Simulation summary

Crystal; Symmetry; Functional; Result; experiment
V₂O₅; No. 62; Boltzmann equation in r2SCAN+rVV10; "off-diagonal share of the lattice thermal conductivity at room temperature from r2SCAN Boltzmann transport 10.28 %; ratio of largest to smallest principal lattice thermal conductivity at room temperature from the phonon Boltzmann equation at the r²SCAN level 4.58; minimum principal component of κ_ph(300 K) from the BTE at the r²SCAN level 1.62 W m⁻¹ K⁻¹; mean fractional phonon linewidth at room temperature from r²SCAN Boltzmann transport calculations 2.56 %; r²SCAN+rVV10 κ_l,avg at room temperature 3.95 W m⁻¹ K⁻¹"; V2O5 (Pmmn): thermal conductivity = 4.4 W/(m K) (298 K)
Ge₅Si; No. 55; HSE06; calculated VBM–CBM gap 0.92 eV; -
AuPdLa₄; No. 124; r²SCAN; "5d-projected electron count per Au site in the occupied bands 9.5; occupied Au 5d band center relative to the Fermi level -4.98 eV"; -
Cu₂Pd₄MnTe; No. 166; r2SCAN+SOC; "magnetocrystalline anisotropy energy per unit volume -0.36 MJ/m³; magnetic anisotropy ΔE -0.27 meV per magnetic atom"; -